First-principles data

r2SCAN+rVV10 predicts that the orthorhombic TiSi(110)/hexagonal Ti₅Si₃(101̄0) interface has a work of separation W_sep of 4.27 J/m^2, a shortest distance across the interface of 2.44 Å and a contact potential difference Φ(TiSi) − Φ(Ti₅Si₃) of 0.70 eV.
r2SCAN+rVV10 predicts that the monoclinic Pt₅Se₄(001)/cubic AlAs(110) interface (remark: this method failed a lab check: work of separation) has a work of separation W_sep of 0.930 J/m^2.
r2SCAN+rVV10 predicts that the orthorhombic NbB(010)/cubic BaF₂(110) interface (remark: this method failed a lab check: work of separation) has a work of separation W_sep of 0.82 J/m^2.
r2SCAN+rVV10 gives P-3m1 Ag2F(01-11) on Pa-3 ZnSe2(110) (remark: this method failed a lab check: work of separation) a work of separation W_sep of 1.04 J/m^2.
r2SCAN+rVV10 gives the rhombohedral Bi₂Te₂Se(0001)/monoclinic HfSe₃(001) interface a work of separation W_sep of 0.29 J/m^2, a shortest distance across the interface of 3.81 Å and an interfacial dipole shift of 0.06 eV.
r2SCAN+rVV10 predicts that Fm-3m ZrO2(111) on R-3m Ca2Pt3O8(0001) has a work of separation W_sep of 0.51 J/m^2, a shortest distance across the interface of 2.38 Å and an interfacial dipole shift of 0.45 eV.
r2SCAN+rVV10 gives P4/mmm FePt(101) on Im-3m Nb(110) a work of separation W_sep of 4.63 J/m^2, a shortest distance across the interface of 2.53 Å and a contact potential difference Φ(FePt) − Φ(Nb) of 0.22 eV.
r2SCAN+rVV10 gives the hexagonal SrIn₂P₂(101̄0)/cubic AlAs(110) interface a work of separation W_sep of 0.420 J/m^2, a shortest distance across the interface of 2.75 Å and an interfacial dipole shift of -0.601 eV.